Computed values

## Eu2O3 (C2/m)
PBEsol results
non-f band gap (PBEsol, valence from the Hubbard-I limit): 3.8 eV